First-principles data

crystal; symmetry; case; theory; remark; E_f [eV atom⁻¹]; experiment
Cs₂Tl₂HgSe₄; #2; -; r2SCAN+rVV10; -; -0.73; -
MgLaYAl; #215; -; HSE06; doubtful: it includes the strain energy of another functional's geometry; -0.33; -
Sr₂TiBiS₆; #148; -; r²SCAN; -; -1.38; -
AuGePSe; #160; -; PBEsol; -; 0.00; -
MgPdAgGe; F-43m; -; r²SCAN; -; -0.27; -
thallium(III) bromide (TlBr₃); #12; -; r2SCAN+rVV10; -; -0.58; TlBr3 (phase not stated): formation enthalpy = -59 kcal/mol (298 K)
HoNiSb₂; #129; -; r²SCAN; -; -0.74; -
Cu₂TiF₈; #12; -; r2SCAN+U; -; -2.63; -
Y2NiCd; P21/m; -; PBEsol; -; -0.31; -
Sr₂PdSb₃; #25; -; r2SCAN+rVV10; -; -0.82; -
CaZn₂N₂; #164; -; r2SCAN+rVV10; -; -0.60; -
Sr₂Zn₃In₄Ga; #115; -; r²SCAN; -; -0.39; -
Li2TlBi; Fm-3m; -; r²SCAN; -; -0.42; -
CuBS2; I-42d; -; PBEsol; -; -0.42; -
YMgIr; #62; -; r²SCAN; -; -0.71; -
rock-salt europium telluride; #225; -; RPBE; -; -1.67; formation enthalpy = -389.9 kJ/mol
HgAlTlSnBr₄; #8; -; PBEsol; -; -0.63; -
ZnInCrS₄; #74; -; r²SCAN; -; -0.92; -
Ba₂PdUO₆; #12; -; r²SCAN; -; -2.78; -
TaI₂Cl₃; #2; -; r2SCAN+rVV10; -; -1.19; -
Pb₂GeSi₇; #160; -; LDA; doubtful: it includes the strain energy of another functional's geometry; 0.27; -
Nb₂IrPtSi₂; #26; 1/1 superlattice; HSE06; -; -1.00; -
Mg₂FeSbO₆; #146; -; r2SCAN+U; -; -2.26; -
Mn₄FeO₈; #12; -; r2SCAN+U; -; -1.82; -